DFT results

Compound  Symmetry  Case  Method  Intragrain lattice thermal conductivity along a for a grain size of 100 nm [W/m·K]  Lattice thermal conductivity along the b axis within a single 100 nm grain [W/m·K]  Lattice thermal conductivity along the c axis within a single 100 nm grain [W/m·K]
Ga2TeSe4  I4/m  at 600 K  r2SCAN+rVV10  1.4  1.4  2.1
Hg2SnSe4  I-4  at 300 K  r2SCAN+rVV10  0.73  0.73  0.46